* Rh$_4$NaAs$_{12}$ (No. 204): r2SCAN+rVV10 calculated bandgap 0.00 eV
* CoPS (No. 31): r²SCAN conduction-band effective mass 0.73 mₑ
* Sb$_3$GaS$_4$Te$_2$ (No. 8): LDA average volume per atom 30.1 Å³/atom
* Sr2Pd3MgBi4 (P-4m2): r2SCAN+rVV10 (remark: doubtful: it includes the strain energy of another functional's geometry) enthalpy of formation -0.63 eV/atom
* AgGa5Se8 (P-42m): r2SCAN+rVV10 average phonon frequency of the Ag atoms 81 cm-1, average phonon frequency of the Ga atoms 174 cm-1, average phonon frequency of the Se atoms 153 cm-1
* melt-quenched amorphous Al$_2$O$_3$, interstitial H atom (H$_{\mathrm{i}}$), mean of the individual site values: r²SCAN (remark: the same calculation in HSE06 failed its lab check; a learned potential made the glass) ε(1+/0) − E$_v$ 4.44 eV, ε(0/1-) − E$_v$ 1.45 eV, ε(1+/1-) − E$_v$ 2.95 eV
* PtSn$_2$VSe$_8$ (No. 156), -0.8% strain applied along the [0001] axis: rVV10 density of states within about 0.4 eV of the Fermi energy 0.384 states/eV per atom, spin polarization near E$_F$ 56.58 %, max. atomic spin moment m$_s$ 1.537 μ_B
* Ti$_2$BaTeO$_8$ (No. 12): r²SCAN electric field gradient (EFG) V$_{zz}$ at barium nuclei -14.7 ×10²¹ V/m², Ba quadrupolar asymmetry parameter η$_Q$ 0.57, magnitude of the Ba quadrupole coupling constant 83.8 MHz, highest Ba NQR frequency 44.1 MHz, electric field gradient (EFG) V$_{zz}$ at titanium nuclei -2.84 ×10²¹ V/m², Ti quadrupolar asymmetry parameter η$_Q$ 0.76
* MoZrSi (No. 189): MACE-MPA-0 (machine-learned potential) minimum optical phonon frequency ω$_{min}$ at the Γ point (imaginary modes negative) 124.5 cm-1
* CdAg$_2$GeTeSe$_3$ (No. 8), substitutional F impurity at the Se site (FSe), at (0.85, 0, 0.71) on Wyckoff site 2a, growth optimized to form this defect: r2SCAN+rVV10 with HSE06 band edges (remark: further charges may be stable) formation energy (charge +1, Fermi level at VBM) 0.74 eV, formation energy (charge -1, Fermi level at VBM) 1.95 eV, formation energy (charge -2, Fermi level at VBM) 3.21 eV
* Ga$_6$Se$_5$S (No. 156): HSE06+D3(BJ) calculated E$_g$ (direct) 1.850 eV, m$_h$* (harmonic average over directions) 0.303 mₑ, isotropic shear modulus μ (Hill approximation) 24.09 GPa, VRH-averaged elastic modulus E 59.67 GPa, elastic tensor component C$_{11}$ 111.6 GPa, elastic tensor component C$_{12}$ 28.78 GPa
* MnTi$_6$As$_2$ (No. 189): r²SCAN electric field gradient (EFG) V$_{zz}$ at manganese nuclei 3.75 ×10²¹ V/m², Mn quadrupolar asymmetry parameter η$_Q$ 0.00, magnitude of the Mn quadrupole coupling constant 29.9 MHz, highest Mn NQR frequency 8.98 MHz, electric field gradient (EFG) V$_{zz}$ at arsenic nuclei 1.42 ×10²¹ V/m², As quadrupolar asymmetry parameter η$_Q$ 0.00